Computed values

At the r2SCAN+rVV10 level, SrHgAsI (R-3m) (remark: doubtful: it includes the strain energy of another functional's geometry) shows a formation energy of -1.1 eV/atom. According to r2SCAN, orthorhombic calcium rhodium boride Ca2Rh5B4 (No. 69) has a formation energy of -0.7 eV/atom. At the r2SCAN+rVV10 level, FeZr6Cl15 (Im-3m) shows a formation energy of -2.0 eV/atom. At the r2SCAN level, Y4Pd3Ga16 (P4/mmm) shows a formation energy of -0.6 eV/atom. At the PET-OMat-S (machine-learned potential) level, tetragonal calcium rhenium antimonide CaReSb2 (No. 129) shows a formation energy of -0.2 eV/atom. According to r2SCAN, cubic Yb-Cr-Al compound YbCr2Al20 (No. 227) has a formation energy of -0.1 eV/atom. According to PBEsol, trigonal niobium molybdenum carbide Nb7MoC4 (No. 156) has a formation energy of -0.5 eV/atom. At the r2SCAN level, Y4Mg5Ag (C2/m) shows a formation energy of -0.1 eV/atom. According to r2SCAN, orthorhombic lanthanum bismuth vanadium oxide LaBi3V4O16 (No. 21) has a formation energy of -2.4 eV/atom. According to r2SCAN, monoclinic Ca-Mg-Zn compound Ca2MgZn2 (No. 15) has a formation energy of -0.2 eV/atom. At the r2SCAN level, monoclinic BaV3NS4 (No. 12) shows a formation energy of -1.5 eV/atom. According to r2SCAN, Cs2ZnMn2TeF6 (C2221) has a formation energy of -2.5 eV/atom.